{"compound": "rhombohedral Ir3 Mn1 Zr2", "space_group": "R-3m", "method": "DFT (r2SCAN)", "Zr 4d contribution to N(EF) in states per eV per Zr atom": 0.88, "Mn 3d contribution to N(EF) in states per eV per Mn atom": 0.61, "Ir 5d contribution to N(EF) in states per eV per Ir atom": 0.55}
{"compound": "orthorhombic B1 Mo3", "space_group": "Cmcm", "method": "DFT (r2SCAN)", "Mo 4d contribution to N(EF) in states per eV per Mo atom": 0.76, "B 2p contribution to N(EF) in states per eV per B atom": 0.091}
{"compound": "FeVO2(OH)2", "space_group": "Pm", "method": "r²SCAN+U", "maximum local moment m_max [μB]": 3.94, "volume magnetization μ0M [T]": 0.53, "FM stabilisation energy against the most favourable competing order [meV per magnetic atom]": -118}
{"compound": "PuH2CP2O6", "space_group": "C2/m", "method": "DFT (r2SCAN)", "hole effective mass at 11° from the c axis [m0]": 5.7, "effective mass of holes at 11° to the bc-plane normal [m0]": 14, "m*h,b [m0]": 43}
{"compound": "Ga2Te3", "space_group": "Cc", "method": "r²SCAN+rVV10", "V/N [Å³/atom]": 31.2}
{"compound": "rhombohedral Br2 Fr1 K1", "space_group": "R-3m", "method": "LDA+SOC", "theoretical Eg [eV]": 3.64}
{"compound": "rhombohedral In2 Mg1 S2 Se2", "space_group": "R-3m", "method": "r²SCAN+rVV10", "in-plane electron effective mass m*ab [m0]": 0.16, "c-axis electron effective mass [m0]": 0.23}
{"compound": "orthorhombic Ir5 Mn1 Nb2", "space_group": "Amm2", "method": "PET-OMat-S (machine-learned potential)", "V/N [Å³/atom]": 15.0}
{"compound": "Cc BiScO3(010) on P-4m2 InGaAs2(112) [zincblende (110)]", "method": "r²SCAN+rVV10", "shortest nearest-neighbour distance across the interface [Å]": 1.83}
{"compound": "monoclinic Ir1 P2", "space_group": "P21/c", "system": "holes", "method": "HSE06 + spin-orbit coupling", "thermopower S with 1e+18 carriers/cm³ at 300 K [μV/K]": 461, "thermopower S with 1e+19 carriers/cm³ at 300 K [μV/K]": 269, "thermopower S with 1e+20 carriers/cm³ at 300 K [μV/K]": 123, "thermopower S with 1e+21 carriers/cm³ at 300 K [μV/K]": 54}
{"compound": "PtSi", "space_group": "C2/m", "method": "LDA (VWN)", "electronic density of states near the Fermi level (within about 0.2 eV) [states/eV per atom]": 0.294, "average Fermi velocity [10⁵ m/s]": 10.58}
{"compound": "trigonal B2 Ba1 Be2 F2 O6 Zn1", "space_group": "P-3", "system": "external pressure of 4 GPa", "method": "DFT (r2SCAN)", "remark": "doubtful", "orientationally averaged effective hole mass (harmonic average) [m0]": 2.173}
{"compound": "tetragonal O4 Si1 Zr1", "space_group": "I41/amd", "system": "silicon-site aluminum complexed with hydrogen at an interstitial site", "method": "DFT (r2SCAN)", "(0/−2) thermodynamic transition level above the valence band edge [eV]": 4.32}
{"compound": "trigonal Ca4 O9 Ta2", "space_group": "P-3c1", "method": "DFT (r2SCAN)", "mean atoms-in-molecules (AIM) basin volume for Ca [Å^3]": 11.9, "mean atoms-in-molecules (AIM) basin volume for Ta [Å^3]": 9.4, "mean atoms-in-molecules (AIM) basin volume for O [Å^3]": 15.0}
{"compound": "Hg4BrCl5I2", "space_group": "Fmm2", "method": "rVV10", "remark": "doubtful: the cell and its end members may not have kept one structure", "energy of mixing ΔE_mix (reference states: Hg2Br3I and Hg2Cl3I, both in space group Pmm2) [meV per atom]": 4.181}
{"compound": "tetragonal Cd1 Te2 Zn1", "space_group": "I-42d", "system": "holes", "method": "r²SCAN + spin-orbit coupling", "thermopower S with 1e+18 carriers/cm³ at 900 K [μV/K]": 615, "thermopower S with 1e+19 carriers/cm³ at 900 K [μV/K]": 418, "thermopower S with 1e+20 carriers/cm³ at 900 K [μV/K]": 229, "thermopower S with 1e+21 carriers/cm³ at 900 K [μV/K]": 90}